Calculated properties

orthorhombic perovskite BaTiO3
functional: AM05
calculated VBM–CBM gap: 2.14 eV
expt.: BaTiO3 (perovskite, P4mm): band gap = 3.3 eV (approximate)

DyAsO4 in I41/amd, electrons
functional: DFT-HSE06
maximum PF/τ at 300 K: 2.7 ×10¹⁰ W/(m K² s)
maximum PF/τ at 600 K: 7.6 ×10¹⁰ W/(m K² s)
maximum PF/τ at 900 K: 14 ×10¹⁰ W/(m K² s)

BaAg2SnS4 in I222, neutral sulfur-site vacancy (VS), S-rich
functional: DFT-r2SCAN
energy of formation: 1.67 eV

alpha-PbO2-type GeO2
functional: DFT-PBEsol
min. optical phonon freq. at Γ (imag. as negative): 189.2 cm^-1

BaSm2PtO5 in P4/mbm
functional: DFT-r2SCAN
shear modulus of elasticity: 62.2 GPa
E-modulus: 163 GPa
transverse contraction ratio: 0.31
ρ: 8.97 g/cc
K: 143 GPa
universal anisotropy index A^U: 0.26

ScZr4N5 in I4/m
functional: r²SCAN with the coupling to phonons
Sommerfeld constant from r2SCAN with any spin-orbit coupling correction included: 11.35 mJ/(mol K²)

half-Heusler TiIrAs in F-43m
functional: OFR2
mean atomic volume: 17.0 A^3/atom

NpO2F2 in R-3m, nanosheet, 3 layers
functional: HSE06+D3(BJ)
magnetic moment: 0.20 μ_B/atom